Calculated properties

| crystal | symmetry | system | functional | remark | result |
|---|---|---|---|---|---|
| Zn<sub>4</sub>Se<sub>2</sub>STe | I-42m, tetragonal | - | r2SCAN+D4 | - | hole mass (harmonic mean over directions) 0.339 m_e; highest zone-centre vibration of the computed cell 298.1 cm⁻¹; energy of mixing from Zn4Se3Te and Zn4S3Te in the I-42m structure -2.436 meV/atom |
| Sn<sub>2</sub>As<sub>2</sub>Te<sub>5</sub> | P-3m1, trigonal | - | HSE06 | - | calculated band gap 0.29 eV |
| Na<sub>3</sub>CoGa<sub>3</sub>O<sub>8</sub> | R-3m, rhombohedral | - | r2SCAN+U | - | electron density of states mass 1.6 m_e; effective density of conduction states at 300 K 5e+19 per cm³; distance to the next conduction band of its spin 0.63 eV; distance to the conduction bottom of the other spin 0.27 eV; hole mass 2.5 m_e; hole density of states mass 5.4 m_e |
| Ca<sub>2</sub>Ir<sub>4</sub>GaGe<sub>3</sub> | P-4m2, tetragonal | - | r2SCAN | - | interband ε2 (0.5 eV) 63; interband ε2 (0.75 eV) 50; interband ε2 (1 eV) 33; interband ε2 (1.25 eV) 28; interband ε2 (1.5 eV) 23; interband ε2 (2 eV) 17 |
| Ca<sub>2</sub>Au<sub>4</sub>AlSi<sub>3</sub> | P-4m2, tetragonal | - | r2SCAN | - | electrons per atom (filled shells, Au 5d) 9.6; band centre from the Fermi level (filled shells, Au 5d) -5.70 eV; electrons per atom (filled shells, Al 3p) 2.5; band centre from the Fermi level (filled shells, Al 3p) -3.81 eV; electrons per atom (filled shells, Si 3p) 3.3; band centre from the Fermi level (filled shells, Si 3p) -3.58 eV |
| C<sub>6</sub>H<sub>6</sub>BFO<sub>2</sub> | P2<sub>1</sub>/c, monoclinic | - | r2SCAN+rVV10 | - | electrons per atom (filled shells, C 2p) 2.8; band centre from the valence band top (filled shells, C 2p) -4.14 eV; electrons per atom (filled shells, H 1s) 0.6; band centre from the valence band top (filled shells, H 1s) -5.79 eV; electrons per atom (filled shells, B 2p) 1.3; band centre from the valence band top (filled shells, B 2p) -5.01 eV |
| Ba3ZnPu2O9 | P-3m1 | - | r2SCAN+U | - | calculated least direct gap 1.93 eV; calculated band gap with spin-orbit coupling 1.84 eV |
| V<sub>6</sub>Ni<sub>16</sub>Si<sub>7</sub> | Fm-3m, cubic | - | r2SCAN | - | magnetisation 0.12 T; spin polarisation at Fermi level -4 % |
| Sr3MgPtO6 | R-3c | electrons | HSE06 + SOC | The electrons are so heavy that they may hop rather than move in bands, which the calculation assumes | highest power factor over relaxation time (300 K) 14 ×10¹⁰ W/(m K² s); highest power factor over relaxation time (600 K) 20 ×10¹⁰ W/(m K² s); highest power factor over relaxation time (900 K) 21 ×10¹⁰ W/(m K² s) |
| GaN | - | Zn-for-Ga substitution, at the chemical potential limit most favorable to the defect | r2SCAN with HSE06 band edges | further charges may be stable | formation energy with Fermi level in mid gap 1.53 eV |
| ordered Ge<sub>0.5</sub>Si<sub>0.5</sub>O<sub>2</sub>(001) surface | P2<sub>1</sub>/c, monoclinic | 9.4 Å thick | SCAN | - | surface ionization energy 7.51 eV |
| Ca<sub>2</sub>Pd<sub>12</sub>P<sub>7</sub> | P-3, trigonal | - | r2SCAN | - | width of hyperbolic range 0.00 eV; mean interband ε2 from 800 to 2500 nm 36 |